First-principles data

When Ga4TeSeS2 (#156) is calculated with PBE+D3(BJ), the unit cell volume is 194.3 Å³ and the number of formula units Z is 1. We ran DFT (r2SCAN) on NiOsIr2 (I4/mmm) and found that its unit cell volume (8 atoms) is 106.5 Å³. We ran r2SCAN+U on Nb7V8AsO32 (#1) and found that its unit cell volume is 510.7 Å³ and its number of atoms in the cell is 48. We ran vdW-DF3-opt2 on Al(SH)S (#36) and found that its unit cell volume is 274.9 Å³ and its number of atoms in the cell is 16.